DFT results

| Compound | Space group | Functional | Remark | Result |
|---|---|---|---|---|
| cubic AuPb4 | Fd-3m | GGA-PBEsol | - | conventional cell volume 1275 Å³; number of atoms in the cell 40; volume per atom 31.87 Å³ |
| tetragonal LiNaSO4 | I-4 | GGA-PBEsol | - | unit cell volume 190.2 Å³; number of formula units Z 2 |
| tetragonal RuRhNi | I4mm | GGA-PBEsol | - | unit cell volume 75.00 Å³; number of atoms in the cell 6 |
| CsCuO | Cmcm | GGA-PBEsol | - | unit cell volume 301.9 Å³; number of formula units Z 4 |
| triclinic Pt7Mn4 | P-1 | r²SCAN | not the ground state | volume of the unit cell 166.6 Å³; number of formula units Z 1 |
| trigonal Hg3SSe2 | P-3m1 | GGA-PBEsol | - | volume of the conventional unit cell 132.5 Å³; number of atoms in the cell 6; volume per atom 22.09 Å³ |
| monoclinic LiTlIn2I4 | P2/m | r2SCAN+rVV10 | - | cell volume 303.6 Å³; number of formula units Z 1 |
| δ-AuSn | - | r2SCAN+rVV10 | - | unit-cell volume (Z = 2) 90.44 Å³ |
| orthorhombic GaSF | Amm2 | HSE06+D3 | doubtful: two programs disagree under rev-vdW-DF2 | unit cell volume 123.0 Å³; number of atoms in the cell 6 |
| rhombohedral RbRhSeS | R3m | r²SCAN | - | conventional cell volume (hexagonal axes, Z = 3) 271.0 Å³; volume per atom 22.58 Å³ |
| orthorhombic Ag2SbAsSe4 | Imma | r²SCAN | - | conventional cell volume (Z = 4) 724.8 Å³ |
| A15 Ti3Ir | - | DFT-LDA | - | volume of the conventional unit cell 118.7 Å³; number of atoms in the cell 8 |
| Cs2NaScH6 | Fm-3m | WC | - | unit cell volume (40 atoms) 701.3 Å³; volume per atom 17.53 Å³ |
| tetragonal KCuTe | P4/nmm | GGA-PBEsol | - | volume of the conventional unit cell (Z = 2) 157.5 Å³ |
| cubic TiPdZnAl | F-43m | r²SCAN | - | conventional cell volume (16 atoms) 237.4 Å³ |
| tetragonal Al4SnBi2Te | I-42m | r2SCAN+rVV10 | - | unit cell volume 494.9 Å³; number of atoms in the cell 16; volume per atom 30.93 Å³ |